1. rhombohedral Rb3Y3NpTe8 [R-3m, no. 166]: r2SCAN+rVV10 mean Bader basin volume (Rb) 30.2 Å³, mean Bader basin volume (Y) 16.5 Å³, mean Bader basin volume (Np) 22.4 Å³, mean Bader basin volume (Te) 50.2 Å³
2. HfIr2Si2 [I4/mmm]: DFT (r2SCAN) mean Bader basin volume (Hf) 13.9 Å³, mean Bader basin volume (Ir) 20.4 Å³, mean Bader basin volume (Si) 10.9 Å³